compound, space group, method, "highest direction-averaged electron power factor (PF), modelled by a fit to full matrix elements [μW/(cm K²)]"
Li2 Mg1 Si1 Te4, "I4̄2m, No. 121", "a model fitted to full electron-phonon transport (PBEsol, on bands fitted to HSE06's, with spin-orbit coupling)", 7.7